| formula | symmetry | theory | shear modulus [GPa] | Young's modulus [GPa] |
|---|---|---|---|---|
| GdFeC<sub>2</sub> | Amm2 | r2SCAN | 90 | 224 |
| CaRh<sub>2</sub>As<sub>2</sub> | I4/mmm | r2SCAN | 38 | 102 |
| Sm<sub>2</sub>CoAlO<sub>6</sub> | P2<sub>1</sub>/c | r²SCAN+U | 116 | 293 |
| CaSiB<sub>3</sub> | I4<sub>1</sub>/amd | r2SCAN | 79 | 196 |
| LuZr<sub>4</sub>Pb<sub>3</sub>Se | P-31m | r2SCAN | 58 | 146 |
| half-Heusler ZrRuTe | - | r2SCAN | 67 | 175 |
| TlGaO3 | P63/mmc | r2SCAN | 61 | 164 |
| HgTlSi<sub>7</sub>As | R3m | r²SCAN+rVV10 | 19 | 49 |
| cadmium tellurite | Pnma | r²SCAN+rVV10 | 36.9 | 97.2 |
| HoTiO<sub>3</sub>Cl | C2/m | r²SCAN+rVV10 | 46 | 121 |
| MgVSi<sub>2</sub>O<sub>6</sub> | R3 | r²SCAN+U | 130 | 326 |
| Li<sub>3</sub>Sr<sub>4</sub>As<sub>3</sub>F<sub>2</sub> | R3m | r2SCAN | 32.4 | 79 |
| NiNb<sub>2</sub>N<sub>2</sub> | I4/mmm | r2SCAN | 140 | 362 |
| ScBe | Pm-3m | r2SCAN | 66 | 157 |
| CdSi<sub>4</sub>P<sub>4</sub>Cl<sub>2</sub> | P6<sub>3</sub>mc | r²SCAN+rVV10 | 24 | 59 |
| LiV3N4 | Cmmm | r2SCAN | 185.5 | 442 |